DFT results

Within DFT (r2SCAN), CaLaMg₂ (P4/mmm, no. 123) is found to have a Fermi-level density of states of 0.58 per eV per atom.
Ba8RhPt2In (P2/m) was studied in DFT (r2SCAN), where its unscreened plasma energy of the conduction electrons equals 1.64 eV, its smallest principal Drude plasma energy ħω_p equals 1.54 eV, its ħω of the lowest plasmon equals 8.66 eV, its localised surface plasmon Q factor (−ε1/ε2) for 633 nm light equals 0.39, its percentage of solar radiation absorbed by an opaque slab equals 52 % and its luminous transmittance of a 10 nm thick film equals 47 %.
A 2D form of Th₂S₂SeH₂ was studied in rMS-RPBEl, where its electron affinity (EA) equals 4.20 eV.
Within r²SCAN shifted to the HSE06 gap, Ca7HfN6 (Ibam) is found to have a calculated optical absorption onset relative to Eg of 0.48 eV, a photon energy at which the direct absorption coefficient reaches 10 μm⁻¹ of 3.36 eV, an α_dir(589 nm) of 0.00 per μm and a theoretical maximum power conversion efficiency of a 0.5 μm thick solar cell from direct absorption of 9.6 %.
Sc2V4Ga3N3 (C2/c) was studied in DFT (r2SCAN), where its (ρλ)_max (worst transport axis) equals 106 ×10⁻¹⁶ Ω m².
Within r²SCAN+U, PbFeIn₂O₆ (R3, no. 146) is found to have a saturation magnetic polarisation Js of 0.37 T and a spin polarization at EF of -77 %.
Cs₂LiMoBr₆ (Fm3̄m, no. 225) was studied in r²SCAN+U+rVV10, where its electron density-of-states effective mass equals 0.99 mₑ, its effective density of states in the conduction band at room temperature equals 2.5e+19 cm⁻³, its separation between the lowest conduction band and the next one of the same spin equals 0.31 eV, its effective mass of holes equals 2.3 mₑ, its hole density-of-states effective mass equals 3.2 mₑ and its hole effective density of states (Nv) at room temperature equals 1.4e+20 cm⁻³.
Within DFT (r2SCAN), NiCu₃ (C2/m, no. 12) is found to have a N_3d(EF) of Ni in states/(eV·Ni atom) of 0.93 and a N_3d(EF) of Cu in states/(eV·Cu atom) of 0.13.
A (001) slab of Ni₄Au₂Sn₇ (C2/m, no. 12) (film 8.2 angstroms in thickness) was studied in r²SCAN+rVV10, where its E_vac − EF equals 4.81 eV.
Within DFT (r2SCAN), a (100) slab of MgIrZn₂ (I4̄m2, no. 119) (film 3.8 angstroms in thickness) (remark: doubtful) is found to have an electronic DOS in a window of about ±0.2 eV centered on the Fermi energy of 0.414 states/eV per atom.
Ti₃IrGa₂ (C2/c, no. 15) was studied in DFT (r2SCAN), where its gallium electric field gradient (Vzz) equals 6.54 ×10²¹ V/m², its asymmetry parameter η of the Ga EFG tensor equals 0.56, its modulus of the gallium nuclear quadrupole coupling e²Qq/h equals 27.1 MHz and its highest Ga NQR frequency equals 14.2 MHz.
Within DFT (r2SCAN), a (011) slab of BaCuScSe₃ (Cmcm, no. 63) (terminated by Cu over 2 Se, from the bulk band edges) is found to have an E_vac − E_VBM of 4.99 eV.